Calculated properties

O1-nickel dioxide (P-3m1), +2.4% shear strain between [1-100] and [0001] by LDA (remark: doubtful: it relaxed to a cell whose proportions differ from the given one's by over 8%) → E_strain 0.221 meV/atom, shear stress 0.273 GPa